First-principles data

r2SCAN+U run on Pb2NiWO6 (No. 225) finished: W-site field-gradient asymmetry parameter = 0.00, O-site Vzz = 1.86 ×10²¹ V/m², O-site field-gradient asymmetry parameter = 0.00, modulus of the oxygen nuclear quadrupole coupling e²Qq/h = 1.15 MHz, maximum oxygen nuclear quadrupole resonance (NQR) frequency = 0.346 MHz
DFT (r2SCAN) run on ordered MgIn0.5Al0.5 (No. 47) finished: Al-site field-gradient asymmetry parameter = 0.75, modulus of the aluminum nuclear quadrupole coupling e²Qq/h = 2.90 MHz, maximum aluminum nuclear quadrupole resonance (NQR) frequency = 0.800 MHz
DFT (r2SCAN) run on La2MnIr4Ga3 (P-4m2) finished: La-site field-gradient asymmetry parameter = 0.85, modulus of the lanthanum nuclear quadrupole coupling e²Qq/h = 1.69 MHz, maximum lanthanum nuclear quadrupole resonance (NQR) frequency = 0.334 MHz, Mn-site Vzz = 1.14 ×10²¹ V/m², Mn-site field-gradient asymmetry parameter = 0.00
DFT (r2SCAN) run on LaZrIr (No. 129) finished: La-site field-gradient asymmetry parameter = 0.00, modulus of the lanthanum nuclear quadrupole coupling e²Qq/h = 32.5 MHz, Zr-site Vzz = 6.10 ×10²¹ V/m², Zr-site field-gradient asymmetry parameter = 0.00
r2SCAN+U+rVV10 run on KLiWBr6 (No. 163) finished: W-site field-gradient asymmetry parameter = 0.00, Br-site Vzz = 28.0 ×10²¹ V/m², Br-site field-gradient asymmetry parameter = 0.31, modulus of the bromine nuclear quadrupole coupling e²Qq/h = 209 MHz, maximum bromine nuclear quadrupole resonance (NQR) frequency = 106 MHz
DFT (r2SCAN) run on SrCu2GaSe4 (No. 121) finished: Ga-site field-gradient asymmetry parameter = 0.00, modulus of the gallium nuclear quadrupole coupling e²Qq/h = 0.505 MHz, maximum gallium nuclear quadrupole resonance (NQR) frequency = 0.252 MHz, Se-site Vzz = -22.3 ×10²¹ V/m², Se-site field-gradient asymmetry parameter = 0.02
r2SCAN+rVV10 run on Ba8RhPd2 (No. 12) finished: Rh-site field-gradient asymmetry parameter = 0.80, Pd-site field-gradient asymmetry parameter = 0.16
r2SCAN+U+rVV10 run on Cs2RbVBr6 (Fm-3m) finished: V-site field-gradient asymmetry parameter = 0.00, modulus of the vanadium nuclear quadrupole coupling e²Qq/h = 9.19 MHz, maximum vanadium nuclear quadrupole resonance (NQR) frequency = 1.97 MHz, Br-site Vzz = 18.1 ×10²¹ V/m², Br-site field-gradient asymmetry parameter = 0.20, modulus of the bromine nuclear quadrupole coupling e²Qq/h = 135 MHz
DFT (r2SCAN) run on BaSrZn (No. 123) finished: Ba-site field-gradient asymmetry parameter = 0.00, Sr-site field-gradient asymmetry parameter = 0.00
DFT (r2SCAN) run on LiCa3PtO6 (No. 167) finished: O-site field-gradient asymmetry parameter = 0.10, modulus of the oxygen nuclear quadrupole coupling e²Qq/h = 6.39 MHz, maximum oxygen nuclear quadrupole resonance (NQR) frequency = 1.91 MHz
DFT (r2SCAN) run on HfCrIr2 (No. 123) finished: Hf-site field-gradient asymmetry parameter = 0.00, Cr-site Vzz = -1.59 ×10²¹ V/m², Cr-site field-gradient asymmetry parameter = 0.00
r2SCAN+U run on NiZrF6 (Fm-3m) finished: F-site field-gradient asymmetry parameter = 0.00